[DFT (LDA)] SSeW in #160, ultrathin sheet, 1-layer: cleavage energy = 0.22 J/m²